First-principles data

- cubic As1 Br3 Ca3 (space group Pm3̄m): r2SCAN+rVV10 magnetic moment 0.00 μB/formula unit
- orthorhombic In2 O5 Ta1 (space group Immm): r2SCAN total spin moment 0.00 μB per formula unit
- BaMn3O6 (space group C2/m): r2SCAN magnetic moment 3.88 μB/formula unit
- rhombohedral Ag3 Ir1 S6 Ta2 (space group R3̄m): r2SCAN+rVV10 magnetic moment per formula unit 0.00 μB